compound, symmetry, system, method, remark, result, experiment
Ca₃MnN₃, "Cmcm, #63", -, r²SCAN, -, vibrational Helmholtz energy A_vib at 50 K 60 meV per atom; vibrational Helmholtz energy A_vib at 100 K 59 meV per atom; vibrational Helmholtz energy A_vib at 200 K 49 meV per atom; vibrational Helmholtz energy A_vib at 298 K 32 meV per atom; vibrational Helmholtz energy A_vib at 600 K -58 meV per atom; vibrational Helmholtz energy A_vib at 1000 K -235 meV per atom, -
Ni₇Sn₂SiP₂, "I4/mmm, #139", -, r²SCAN, -, "optical dielectric constant (real part, 633 nm) -7.8; absorptive part ε_2 of the complex permittivity for 633 nm light 22", -
Ag₆SnSO₈, "I4₁/amd, #141", -, MACE-MPA-0 (machine-learned potential), -, Hill shear modulus 18.11 GPa; VRH-averaged elastic modulus E 48.89 GPa; second-order elastic constant C11 75.82 GPa; second-order elastic constant C12 47.45 GPa; second-order elastic constant C13 42.26 GPa; second-order elastic constant C33 74.25 GPa, -
KHgSbBr₆, "P312, #149", -, r2SCAN+rVV10, -, electric field gradient (EFG) V_zz at bromine nuclei -22.7 ×10²¹ V/m²; Br quadrupolar asymmetry parameter η_Q 0.58; magnitude of the Br quadrupole coupling constant 170 MHz; frequency of the uppermost Br NQR line 89.3 MHz, -
Ca2Te3O8, C2/c, -, r²SCAN, -, mean Bader atomic volume of calcium 12.2 Å3; mean Bader atomic volume of tellurium 22.0 Å3; mean Bader atomic volume of oxygen 17.2 Å3, -
wurtz-stannite AgCd2GaSe4, Pmn21, -, r2SCAN+rVV10, -, energy above the convex hull 2 meV per atom; atomisation energy per atom 3.08 eV atom⁻¹; ρ_calc 5.64 g/cc, AgCd2GaSe4 (orthorhombic wurtzite superstructure): density = 5.763 g/cm³ (calculated from lattice parameters)
BeZnSi2As4, I-4, "(101) surface, ending in half a plane of As over Be, from the bulk band edges", r²SCAN, -, surface ionization potential (IP) 5.30 eV, -
FeAsS, "P2₁/c, #14", "As vacancy defect, growth conditions most conducive to defect formation", r2SCAN with HSE06 band edges, further charges may be stable, E_form at the VBM (q = +1) 2.03 eV; E_form at the VBM (q = 0) 2.47 eV; E_form at the VBM (q = -1) 3.20 eV; E_form at the VBM (q = -3) 5.79 eV, -
bromellite (BeO), -, -, SG4, -, lowest zone-center optical phonon frequency (negative if imaginary) 322.8 1/cm; average high-frequency dielectric constant 3.139; mean long-wavelength refractive index 1.772; birefringence (n_e − n_o) 0.019, "electronic permittivity = 2.9 (square of refractive index), refractive index = 1.719 (bromellite (wurtzite type), at 589 nm), size of the birefringence = 0.014 (single crystal)"
YRhPtSi₂, "I-4m2, #119", -, r²SCAN, -, imaginary part of the interband dielectric function at 3 eV 9.6; imaginary part of the interband dielectric function at 5 eV 7.5, -
CaZrGeO5, P-1, "O vacancy, site 2i at 0.07 0.66 0.87", r2SCAN with HSE06 band edges, further charges may be stable, (2+/0) thermodynamic transition level above the valence band edge 2.71 eV; (2+/0) thermodynamic transition level below the conduction band edge 2.95 eV, -
CuIrSnS₄, "Imma, #74", -, SOGGA, -, average electron effective mass 0.42 m0, -
Ba₃SrSi₂O₈, "P-3m1, #164", -, HSE, -, calculated band gap 6.17 eV, -
Mg₄AlSn, "P4/mmm, #123", -, r²SCAN, -, "L* 81; CIELAB a* -4; yellowness (b*) -9; CIE 1976 a,b chroma 9", -
C₆H₅Cu₂N₅, "P2₁/c, #14", "S replacing N, site multiplicity 4, Wyckoff letter e, coordinates 0.29 0.06 0.78", DD-RSH-CAM, further charges may be stable, (+/0) thermodynamic transition level above the valence band edge 2.22 eV; (+/0) thermodynamic transition level below the conduction band edge 2.66 eV, -
(010) Mn₂Co₃Si surface, "Cmmm, #65", slab thickness = 6.0 Å, HISS, -, calculated band gap 0.00 eV, -